Simulation summary

Ca₃LaSe₄ (#139); r2SCAN+rVV10; interband part of Im ε(ω) at a photon energy of 3 eV 0.23; interband part of Im ε(ω) at a photon energy of 5 eV 7.4
Hf₄PdAg (#123); r²SCAN; interband part of Im ε(ω) at a photon energy of 3 eV 17; interband part of Im ε(ω) at a photon energy of 5 eV 8.9